First-principles data

C15 LaRh2 (Fd-3m) | DFT-PBEsol | lowest zone-center optical phonon frequency (negative if imaginary): 61.94 cm^-1
monoclinic Mo₂SSe₂Te (Pm, no. 6) | SevenNet-l3i5+D3(BJ) (machine-learned potential) | lowest zone-center optical phonon frequency (negative if imaginary): 82.55 cm^-1
cubic InPd₄Lu (F4̄3m, no. 216) | SevenNet-0 (machine-learned potential) | lowest zone-center optical phonon frequency (negative if imaginary): -53.36 cm^-1
trigonal Cd₂RaSb₂ (P3̄m1, no. 164), at 4 gigapascals | PET-MAD-S 1.6 (machine-learned potential) | lowest zone-center optical phonon frequency (negative if imaginary): 38.72 cm^-1
tetragonal NiZr₂As₄ (P4̄m2, no. 115) | DFT-r2SCAN | lowest zone-center optical phonon frequency (negative if imaginary): 90.93 cm^-1
1T-HfSe2 (P-3m1), at 1 GPa | optB88-vdW | lowest zone-center optical phonon frequency (negative if imaginary): 99.12 cm^-1
hexagonal ZrScN (P6̄m2, no. 187), biaxially strained by +1.5% in the (112̄0) plane, cell otherwise fixed | DFT-HSE06 | lowest zone-center optical phonon frequency (negative if imaginary): 46.41 cm^-1
rhombohedral Al₃IrHf₂ (R3̄m, no. 166) | MACE-MPA-0 (machine-learned potential) | lowest zone-center optical phonon frequency (negative if imaginary): 57.03 cm^-1
trigonal Zn₂CdO₃ (P31m, no. 157) | DFT-r2SCAN | lowest zone-center optical phonon frequency (negative if imaginary): 73.97 cm^-1 | lattice thermal conductivity at 300 K, averaged over x, y and z: 10.02 W/(m K) | κ_lat ⊥ c at 300 K: 10.23 W/(m K) | c-axis lattice thermal conductivity at 300 K: 9.605 W/(m K) | lattice thermal conductivity (κ_xx + κ_yy + κ_zz)/3 at 300 K with one isotope per element: 10.42 W/(m K)
trigonal SnNb₂S₃Se₃ (P3m1, no. 156) | r2SCAN+D3(BJ) | lowest zone-center optical phonon frequency (negative if imaginary): 24.17 cm^-1
ZnMoN2 (P63/mmc), +1.5% biaxial strain in the (10-10) plane | DFT-HSE06 | lowest zone-center optical phonon frequency (negative if imaginary): 56.29 cm^-1
KTaSe2 (P63/mmc) | DFT (LDA) | lowest zone-center optical phonon frequency (negative if imaginary): 36.09 cm^-1